Crystal	Symmetry	Theory	Result
wurtzite CdSe	P63mc	MACE-MPA-0 (machine-learned potential)	unit-cell volume 121.2 Å³; number of atoms in the cell 4
half-Heusler NiSnTi	F-43m	PET-OMat (a learned potential that was trained on PBE), at its own relaxed structure and not DFT's	unit-cell volume 210.1 Å³; number of formula units Z 4
L10 TiGa	P4/mmm	r2SCAN	unit cell volume 30.86 Å³; number of atoms in the cell 2
cubic AgCl4Li3	Pm-3m	PBE	unit cell volume 153.2 Å³; number of formula units Z 1; volume per atom 19.15 Å³
monoclinic S3SbSc	P21/m	r2SCAN+rVV10	unit cell volume 220.1 Å³; number of atoms in the cell 10
AlBNAs	P-6m2	PBE+D3(BJ)	cell volume 65.16 Å³; number of formula units Z 1; volume per atom 16.29 Å³
CuAu-ordered Ga0.5In0.5P	P-4m2	GFN1-xTB (tight binding)	volume of the conventional unit cell (4 atoms) 96.24 Å³
tetragonal BiCs2CuI6	P4/mmm	PBEsol	unit cell volume 411.5 Å³; number of atoms in the cell 10
cubic S8Sb4Si	F-43m	MS2	conventional cell volume (Z = 4) 1331 Å³
monoclinic AgBiSe3Sr	P21/m	HSE06	cell volume 330.7 Å³; number of formula units Z 2
tetragonal Ba4CoFe3O11	P4/mmm	r2SCAN	volume of the conventional unit cell 249.7 Å³; number of atoms in the cell 19
BeAlB	F-43m	vdW-DF2	unit-cell volume 123.4 Å³; number of formula units Z 4
rhombohedral AlLiO2	R3m	rigid-ion Morse (force field)	unit cell volume (hexagonal axes) 105.5 Å³; number of atoms in the cell 12
tetragonal BaIrK2O4	I-4m2	MACE-MPA-0 (machine-learned potential)	unit cell volume 291.2 Å³; number of formula units Z 2
rhombohedral Mn15Ni2Sm2	R-3m	PBE	volume of the conventional unit cell (hexagonal axes) 760.9 Å³; number of atoms in the cell 57
trigonal Pt3Te2	P-3m1	r2SCAN	cell volume V (5 atoms) 119.6 Å³